## AlSb (space group F-43m), on the lattice of GaSb
rev-vdW-DF2 results
νH: 0.256
polycrystalline longitudinal sound velocity: 4.635 km s⁻¹
polycrystalline transverse sound velocity: 2.656 km s⁻¹
Debye temperature from elastic constants: 282.3 K
measured: unstrained AlSb (F-43m): longitudinal speed of sound 4.91 km/s, transverse speed of sound 2.84 km/s, Debye temperature 292 K (referred to 0 K); unstrained AlSb (zincblende, F-43m): Poisson's ratio 0.33